DFT results

compound; space group; case; theory; ΔH_f [eV per atom]
Ni₂YbSi₂; No. 139; -; DFT-r2SCAN; -0.8
In₄IrNa; No. 67; no spin; DFT-r2SCAN; -0.1
InCu₂Au; No. 164; -; DFT-PBEsol; 0.1
PtNdSi; No. 109; -; DFT-PBE; -1.1